tetragonal Co2La2O3S2 (space group I4/mmm) by r2SCAN+rVV10 (remark: not the ground state) -> volume of the unit cell (18 atoms) 281.0 Å³
Sr2ZrO3 (space group Immm) by r2SCAN -> unit cell volume (12 atoms) 202.2 Å³, volume per atom 16.85 Å³
rhombohedral NbKSe3 (space group R3m) by LDA -> volume of the unit cell (hexagonal axes, Z = 3) 381.1 Å³, volume per atom 25.41 Å³
tetragonal SnSc2Mg (space group P4/mmm) by r2SCAN -> volume of the unit cell (4 atoms) 88.94 Å³
monoclinic Al3PAsSb (space group Cm) by MACE-MPA-0 (machine-learned potential) -> volume of the conventional unit cell (12 atoms) 289.9 Å³
monoclinic PtNiMg4S8 (space group C2/m) by MACE-MPA-0 (machine-learned potential) -> volume of the unit cell (Z = 2) 566.8 Å³
hexagonal TiC (space group P-6m2) by PBE -> unit-cell volume 21.62 Å³, number of atoms in the cell 2, volume per atom 10.81 Å³
monoclinic Zr32CuTe31 (space group Cm) by r2SCAN -> unit cell volume 3153 Å³, number of atoms in the cell 128
orthorhombic Al2MgLa (space group Cmcm) by r2SCAN -> unit cell volume 396.0 Å³, number of formula units Z 4
rhombohedral VZrC2 (space group R-3m) by PET-OMat-S (machine-learned potential) -> unit cell volume (hexagonal axes, 12 atoms) 131.4 Å³
orthorhombic SnMn3Li2O8 (space group Cmc21) by r2SCAN+U -> unit cell volume 579.6 Å³, number of atoms in the cell 56
Cd6S4TeSe (space group C2) by PBEsol -> unit cell volume (Z = 2) 516.5 Å³, volume per atom 21.52 Å³
trigonal Zn4Hg3CdS8 (space group P3m1) by LDA -> volume of the unit cell 344.4 Å³, number of formula units Z 1, volume per atom 21.53 Å³
monoclinic In2CdSe2Te2 (space group C2) by optB88-vdW -> conventional cell volume 460.8 Å³, number of atoms in the cell 14
tetragonal WSi2 (space group I4/mmm) by LDA -> unit cell volume (Z = 2) 78.83 Å³
hollandite Ru6BaO12 (space group P4/n) by r2SCAN -> volume of the unit cell (76 atoms) 923.4 Å³
rhombohedral Al2NP (space group R3m) by PET-OMAD-S (machine-learned potential) -> cell volume V (hexagonal axes) 179.4 Å³, number of atoms in the cell 12
CaZn(SO4)2 (space group C2/m) by HSE06 -> conventional cell volume 302.6 Å³, number of formula units Z 2
L21 GaMnNi2 by RPBE -> volume of the conventional unit cell 201.9 Å³, number of formula units Z 4
tetragonal PtSrSiN (space group P4/nmm) by r2SCAN -> conventional cell volume 136.5 Å³, number of formula units Z 2
LuHfIr2 (space group Fm-3m) by PBEsol -> volume of the unit cell (16 atoms) 281.9 Å³
YPtZnAl2 (space group I4mm) by r2SCAN -> cell volume 184.4 Å³, number of atoms in the cell 10
orthorhombic Cu2NiCo (space group Pmm2) by PBE -> unit cell volume (Z = 1) 45.94 Å³, volume per atom 11.48 Å³
rhombohedral AlNi2Fe2 (space group R-3m) by HSE06 -> unit cell volume (hexagonal axes, Z = 3) 180.8 Å³, volume per atom 12.05 Å³